With r²SCAN+U, we obtain for Ba3NiRu2O9 (space group P63/mmc) (at 600 K) a cubic anharmonicity of the forces at classical thermal amplitudes as a percentage of the harmonic term of 24, a 4ph percentage of the scattering rate of heat-carrying modes of 13 and a wave-like tunneling share of κ_L in percent of 22.
With r²SCAN+rVV10, we obtain for orthorhombic SiP₂ (space group Pbam) (300 K) a cubic anharmonicity of the forces at classical thermal amplitudes as a percentage of the harmonic term of 14, a 4ph percentage of the scattering rate of heat-carrying modes of 7 and a wave-like tunneling share of κ_L in percent of 0.00.
With r²SCAN, we obtain for Ni₇PdSi₈ (space group P1̄) (300 K) a cubic anharmonicity of the forces at classical thermal amplitudes as a percentage of the harmonic term of 18 and a 4ph percentage of the scattering rate of heat-carrying modes of 3.
Calculations on BaMgMnTe₃ (space group Cmcm) (300 K) with r²SCAN+rVV10 yield a cubic anharmonicity of the forces at classical thermal amplitudes as a percentage of the harmonic term of 22, a 4ph percentage of the scattering rate of heat-carrying modes of 11 and a wave-like tunneling share of κ_L in percent of 12.